First-principles data

Formula & Symmetry & Theory & Result \\
\hline
C15 LaPt2 & Fd-3m & DFT-PBE & volume of the unit cell 486.2 Å³; number of atoms in the cell 24 \\
Sc$_2$MgPd$_4$Ga & R-3m, no. 166 & DFT-r2SCAN & unit cell volume (hexagonal axes) 392.4 Å³; number of atoms in the cell 24 \\
Mg$_2$NiO$_3$ & Immm, no. 71 & DFT-r2SCAN & volume of the unit cell (12 atoms) 110.2 Å³ \\
KBa$_2$CuO$_2$Cl$_3$ & P4/mmm, no. 123 & DFT-r2SCAN & cell volume V (9 atoms) 208.5 Å³ \\